Calculations on F1 H1 Mg4 N2 (Imma) with DFT-r2SCAN yield a unit cell volume (Z = 4) of 352.1 Å³ and a volume per atom of 11.00 Å³.
Calculations on Mg2 O3 Zn1 (Cc) with DFT (LDA) yield a volume of the unit cell (Z = 4) of 280.4 Å³.
Calculations on Br2 Cl4 Cs2 Si1 (I4/mmm) with DFT-PBEsol yield a cell volume (18 atoms) of 548.6 Å³ and a volume per atom of 30.48 Å³.
Calculations on Y1 Zn1 Zr1 (P4/nmm) with DFT-r2SCAN yield a unit cell volume of 142.3 Å³ and a number of atoms in the cell of 6.
With DFT-r2SCAN, we obtain for Bi4 S1 Sc6 Se1 (C2/m) a unit cell volume (24 atoms) of 585.3 Å³.
Calculations on Cd4 Se5 Sn1 (R-3m) with PET-OMat-S (machine-learned potential) yield a unit cell volume (hexagonal axes, Z = 3) of 736.6 Å³.
With DFT-r2SCAN, we obtain for Au1 In2 La1 (I4/mmm) a cell volume of 409.1 Å³, a number of formula units Z of 4 and a volume per atom of 25.57 Å³.
With r²SCAN+D3(BJ), we obtain for HfZr2S6 (P-31m) a volume of the conventional unit cell (9 atoms) of 202.7 Å³.
With r²SCAN+rVV10, we obtain for Cu1 Ga2 Te4 (I-42m) a volume of the conventional unit cell of 403.5 Å³, a number of formula units Z of 2 and a volume per atom of 28.82 Å³.
With r²SCAN+rVV10, we obtain for As1 Li1 Sr1 (P-6m2) a unit cell volume of 71.55 Å³ and a number of atoms in the cell of 3.
With DFT-r2SCAN, we obtain for Ca1 Co2 Ni1 O6 (P63/m) a conventional cell volume of 223.0 Å³, a number of formula units Z of 2 and a volume per atom of 11.15 Å³.
With DFT-r2SCAN, we obtain for C11b NbSi2 (I4/mmm) a unit cell volume (6 atoms) of 87.79 Å³ and a volume per atom of 14.63 Å³.
Calculations on hexagonal CdS with DFT (LDA) yield a volume of the conventional unit cell of 95.40 Å³ and a number of atoms in the cell of 4.
Calculations on O3 Ru1 Ti1 (R-3) with DFT-r2SCAN yield a volume of the unit cell (hexagonal axes) of 311.6 Å³ and a number of atoms in the cell of 30.
With PBEsol+U, we obtain for Cd3MgS2Se2 (P3m1) a unit cell volume of 208.1 Å³ and a number of formula units Z of 1.
With DFT-PBEsol, we obtain for As1 Zr1 (R3m) a conventional cell volume (hexagonal axes, 12 atoms) of 238.3 Å³.
With DFT-r2SCAN, we obtain for Mg3 Pd1 (P63/mmc) a volume of the unit cell (Z = 2) of 155.2 Å³.
With PET-MAD-S 1.6+D3(BJ) (machine-learned potential), we obtain for Ga1 S1 (Amm2) a conventional cell volume (16 atoms) of 341.5 Å³.
With DFT-PBEsol, we obtain for As2 Pa1 (P4/nmm) a volume of the unit cell of 126.3 Å³ and a number of atoms in the cell of 6.
With MACE-MPA-0 (machine-learned potential), we obtain for Hf1 P1 Ru1 (P-62m) a volume of the unit cell (Z = 3) of 134.9 Å³.
With TPSS, we obtain for tetragonal perovskite CsSrCl3 a cell volume of 369.1 Å³ and a number of formula units Z of 2.
With DFT-r2SCAN, we obtain for Ge2 Ti2 W1 (P4/mbm) a unit cell volume (Z = 2) of 154.7 Å³ and a volume per atom of 15.47 Å³.
Calculations on KSrBe2(BO3)2F (P63/m) with DFT-r2SCAN yield a conventional cell volume (Z = 2) of 297.2 Å³.
Calculations on RbCuF6 (R-3) with B1WC yield a unit cell volume (hexagonal axes, Z = 3) of 367.1 Å³.
Calculations on Al4 Si1 (I4/m) with TPSS yield a cell volume V of 155.9 Å³, a number of atoms in the cell of 10 and a volume per atom of 15.59 Å³.
With DFT-PBEsol, we obtain for Al1 N4 Sc2 Y1 (Fmmm) a cell volume of 731.9 Å³ and a number of atoms in the cell of 64.
Calculations on C24H15F6O8BiS8 (P-1) with r²SCAN+D3(BJ) yield a unit cell volume (62 atoms) of 699.0 Å³.
With DFT-PBEsol, we obtain for cubic antiperovskite Ca3NSb a unit-cell volume (5 atoms) of 111.3 Å³.
With MACE-MPA-0 (machine-learned potential), we obtain for Br1 Cs1 Ge1 I2 (P4/mmm) a unit cell volume of 206.1 Å³ and a number of formula units Z of 1.
With DFT-PBE, we obtain for TiNbCo6 (P63/mmc) a cell volume of 191.7 Å³, a number of atoms in the cell of 16 and a volume per atom of 11.98 Å³.
With DFT-PBE, we obtain for B2 Ca1 Cr1 O6 (R-3) a unit cell volume (hexagonal axes, 30 atoms) of 312.4 Å³.
Calculations on Al1 Na1 O2 (Fd-3m) with DFT-r2SCAN yield a unit cell volume (64 atoms) of 588.2 Å³ and a volume per atom of 9.190 Å³.